2H-MoSe2 (space group P63/mmc) | PBE0 | unit cell volume: 135.8 Å³ | number of atoms in the cell: 6 | volume per atom: 22.64 Å³
CsNb2W6O24(NO2) (space group R3) | r2SCAN+U | cell volume (hexagonal axes, Z = 3): 1666 Å³
ZrTiSi (space group I4/mmm) | mBEEF | unit cell volume: 208.3 Å³ | number of atoms in the cell: 12
beta-germanium(IV) bromide | CHGNet 0.3.0+D3(BJ) (machine-learned potential) | volume of the unit cell: 665.7 Å³ | number of atoms in the cell: 20
hcp zinc | PET-MAD-S 1.6 (machine-learned potential) (remark: doubtful: it relaxed to a cell whose proportions differ from the given one's by over 8%) | volume of the unit cell (2 atoms): 30.21 Å³
ordered In0.75Al0.25P (space group P3m1, no. 156) | PET-MAD-S 1.6 (machine-learned potential) | unit-cell volume: 194.9 Å³ | number of atoms in the cell: 8
yttrium platinum phosphide YPt3P (space group P4mm, no. 99) | MS-PBEl | unit cell volume (5 atoms): 85.58 Å³
intermetallic LaRuZn (space group P-6m2, no. 187) | r²SCAN | volume of the unit cell: 65.22 Å³ | number of atoms in the cell: 3
copper phosphide Cu5P (space group Cmmm, no. 65) | r²SCAN | unit-cell volume: 139.8 Å³ | number of formula units Z: 2
intermetallic Nb4Pd5Pt (space group Amm2, no. 38) | r²SCAN | cell volume (20 atoms): 318.7 Å³
strontium nitride iodide (space group R-3m, no. 166) | r2SCAN+rVV10 | volume of the unit cell (hexagonal axes, Z = 3): 319.0 Å³ | volume per atom: 26.58 Å³
potassium platinum hydride K2PtH4 (space group I4/mmm, no. 139) | PET-OMat-S (machine-learned potential) | cell volume (Z = 2): 262.1 Å³
AuCOBr (space group Pmmn, no. 59) | r2SCAN+D3(BJ) | cell volume V: 195.6 Å³ | number of formula units Z: 2
ScNiC2 (space group P4/nmm) | PET-OMat-S (machine-learned potential) | volume of the unit cell: 82.13 Å³ | number of formula units Z: 2
FeNbV2O8 (space group Cmmm) | r2SCAN+U | unit cell volume (24 atoms): 251.5 Å³
potassium strontium lanthanum telluride KSrLaTe7 (space group Cmcm, no. 63) | rev-vdW-DF2 | unit cell volume (Z = 4): 1396 Å³ | volume per atom: 34.91 Å³
GaAlP2 (space group P3m1) | PET-OMat-S (machine-learned potential) | conventional cell volume: 83.58 Å³ | number of formula units Z: 1
thortveitite-type indium disilicate | r²SCAN | unit cell volume: 263.8 Å³ | number of atoms in the cell: 22
intermetallic La2Pd2Au (space group P4/mbm, no. 127) | r²SCAN | unit cell volume (Z = 2): 237.3 Å³ | volume per atom: 23.73 Å³
Mo2W2Te5Se3 (space group Pm, no. 6) | rev-vdW-DF2 | unit cell volume (12 atoms): 294.6 Å³ | volume per atom: 24.55 Å³
U2Nb (space group P6/mmm) | r²SCAN | unit-cell volume (3 atoms): 57.06 Å³
scandium palladium silicide ScPd5Si (space group P4/mmm, no. 123) | r²SCAN | unit cell volume (Z = 1): 108.1 Å³
SnSi3 (space group Fmm2) | LDA | unit cell volume: 389.8 Å³ | number of atoms in the cell: 16
indium silicide In7Si (space group Fm-3m, no. 225) | r²SCAN | cell volume (32 atoms): 795.2 Å³ | volume per atom: 24.85 Å³